Computed values

C$_{26}$H$_{30}$N$_{12}$O$_{8}$ in No. 2 by r2SCAN+rVV10 -> valence-band separation E$_{v1}$ − E$_{v2}$ 0.00 eV
brownmillerite Sr$_{2}$Fe$_{2}$O$_{5}$ in No. 57 by r2SCAN+U -> a-axis hole effective mass 0.40 m_e, b-axis hole mass m$_{h}$,b 0.63 m_e
Cu4 Pt1 Rh3 in No. 10, pressurized to 4 GPa by r²SCAN -> cell length a 5.310 Å, lattice parameter b 2.668 Å, c 7.206 Å, crystallographic density D$_{x}$ 12.33 g/cm^3, mean nearest-neighbour distance 2.565 Å, shortest Cu–neighbor distance in the first coordination shell 2.531 Å
Bi3 S8 Tl3 U1 in No. 166 by r2SCAN+rVV10 shifted to the HSE06 gap -> refractive index for 589 nm light polarised normal to the c axis 3.51, c-axis refractive index at 589 nm 3.44
Al5 Co1 Y1 in No. 123, uniaxial strain ε = +1% along [100] by HSE -> near-Fermi-level density of states (DOS, window half-width ≈ 0.2 eV) 0.223 states/eV per atom, energy relative to the unstrained structure 1.077 meV per atom, stress along the uniaxial loading direction (positive for tension) 2.042 GPa
Rh6 Sb4 Sc1 in No. 187 by r²SCAN -> optical dielectric constant (real part, 633 nm) 4.8, imaginary permittivity ε″ at 633 nm 20
Fe4 V1 in No. 87 by r²SCAN -> DOS at the Fermi level 0.43 per eV per atom
Cu1 K1 Se1 in No. 194 by r²SCAN -> mean atoms-in-molecules (AIM) charge on K 0.78 e, mean atoms-in-molecules (AIM) charge on Cu 0.21 e, mean atoms-in-molecules (AIM) charge on Se -1.00 e
O4 Pt1 in No. 12 by r2SCAN+rVV10 -> valence band DOS mass 16 m_e, N$_{V}$ (300 K) 1.6e+21 cm⁻³, valence-band separation E$_{v1}$ − E$_{v2}$ within the VBM spin channel 0.19 eV
B6 La1 Ru2 in No. 71 by r²SCAN -> ρλ product along the least favorable axis 21.9 ×10⁻¹⁶ Ω m²
Cs1 Mo1 O6 Se1 in No. 149, at the lattice parameters of CsMoTeO$_{6}$ by r²SCAN -> mean nearest-neighbour distance 2.061 Å, average distance from the Se site to its 6 nearest neighbors 1.919 Å
Fr1 O4 Rb1 in No. 12 by HSE -> theoretical direct gap E$_{g}$^dir 2.28 eV, theoretical band gap with SOC 2.07 eV
Pb1 Se8 V4 in No. 12 by r²SCAN -> electric field gradient V$_{zz}$ at Pb -12.4 ×10²¹ V/m², asymmetry parameter η of the Pb EFG tensor 0.63
Ba3Au4Cu2 in C2/m, Fe substituting for Cu, 1 in 6 by HSE12s (remark: doubtful: the cell isn't fully relaxed) -> near-Fermi-level density of states (DOS, window half-width ≈ 0.4 eV) 0.389 states/eV per atom, electron spin polarization in an energy window around E$_{F}$ -2.30 %, total spin magnetic moment of the cell 3.861 μ_B, largest single-site spin moment (m$_{max}$) 3.766 μ_B
(NH$_{4}$)$_{2}$Zn$_{2}$P$_{6}$O$_{18}$·8H$_{2}$O in No. 2 by HSE -> theoretical bandgap energy 7.0 eV
MgY/a-HfSiO$_{4}$ stack by r2SCAN with HSE06 band edges (remark: a learned potential made the glass; doubtful) -> Schottky barrier Φ$_{p}$ 5.17 eV